Simulation summary

Hf6CO (space group P-31c) / r2SCAN+rVV10 / magnetic moment 0.00 μB per formula unit
CuInCl<sub>2</sub> (space group I-4m2, No. 119) / DFT (r2SCAN) / magnetic moment 0.00 μB/formula unit
Na<sub>2</sub>CoP<sub>2</sub>O<sub>7</sub> (space group C2/c, No. 15) / hybrid DFT (HSE06) / total spin moment per formula unit 0.00 μB
KCoMn<sub>2</sub>O<sub>6</sub> (space group Cmcm, No. 63) / r2SCAN+U (remark: the magnetic order is undecided) / total magnetic moment per formula unit 6.0 μB
InSbS4 (space group I-4) / r2SCAN+rVV10 / magnetic moment per formula unit 0.00 μB
liberite (Li<sub>2</sub>BeSiO<sub>4</sub>) / r2SCAN+rVV10 / magnetic moment per formula unit 0.00 μB
RbZnBrCl2 (space group Pnma) / r2SCAN+rVV10 / total magnetic moment 0.00 μB/formula unit
SbAsSe<sub>3</sub> (space group P2<sub>1</sub>/c, No. 14) / r2SCAN+rVV10 / net magnetic moment 0.00 μB per formula unit
rutile-type NiF<sub>2</sub> / r2SCAN0 (remark: in its own antiferromagnetic order) / net magnetic moment 0.00 μB per formula unit
Lu<sub>3</sub>AlN (space group Pm-3m, No. 221) / DFT (r2SCAN) / net moment 0.00 μB per formula unit
Co<sub>3</sub>Sn<sub>2</sub>Ge<sub>2</sub> (space group Immm, No. 71) / DFT (LDA) (remark: another spin order may be lower) / total magnetic moment 0.58 μB per formula unit
BiOsWO7 (space group P21) / hybrid DFT (HSE06) (remark: the magnetic order is undecided) / total spin moment 0.00 μB per formula unit
Cu<sub>3</sub>AuS<sub>2</sub> (space group R-3m, No. 166) / hybrid DFT (HSE06) / net moment 0.00 μB/formula unit
YNbB<sub>4</sub> (space group Pbam, No. 55) / DFT (r2SCAN) / net moment per formula unit 0.00 μB
C<sub>3</sub>H<sub>3</sub>S<sub>2</sub>Br (space group Cmcm, No. 63) / r2SCAN+D4 / magnetic moment per formula unit 0.00 μB
rutile VO2 (space group P42/mnm) / AM05 / total spin moment per formula unit 0.97 μB
Sc<sub>5</sub>Ru<sub>3</sub> (space group P6<sub>3</sub>/mcm, No. 193) / DFT (r2SCAN) / net magnetic moment 0.00 μB per formula unit
Ba<sub>2</sub>LaIr<sub>3</sub>O<sub>12</sub> (space group R-3m, No. 166) / DFT (r2SCAN) / net moment 0.00 μB per formula unit
Mn<sub>2</sub>TiWO<sub>6</sub> (space group P1, No. 1) / hybrid DFT (HSE06) / total magnetic moment per formula unit 0.00 μB
NaCuZrSe<sub>3</sub> (space group Cmcm, No. 63) / hybrid DFT (HSE06) / magnetic moment per formula unit 0.00 μB
TiCoFe<sub>4</sub> (space group F-43m, No. 216) / DFT (r2SCAN) (remark: doubtful; another spin order may be lower) / total spin moment 10.53 μB/formula unit
YCrOTe<sub>2</sub> (space group C2/m, No. 12) / DFT (r2SCAN) / magnetic moment per formula unit 3.12 μB
MnB<sub>4</sub> (space group Pnnm, No. 58) / r2SCAN+SOC (remark: other calculations of this phase find no net moment) / magnetic moment 0.68 μB/formula unit
In3Ge2 (space group P-3m1) / DFT (r2SCAN) / magnetic moment 0.00 μB/formula unit